crystal	space group	system	method	result
hexagonal LiVTe<sub>2</sub>	P6<sub>3</sub>/mmc	under biaxial strain of +2% in the (0001) plane, other dimensions fixed	PBEsol	lowest optical phonon at the zone centre (negative if imaginary) 33.56 cm⁻¹
rhombohedral silver hexafluoroantimonate(V) (AgSbF<sub>6</sub>)	R-3	pressure: 3 GPa	PBEsol	lowest optical phonon at the zone centre (negative if imaginary) 87.42 cm⁻¹; mean electronic relative permittivity 2.722; long-wavelength refractive index (mean over directions) 1.650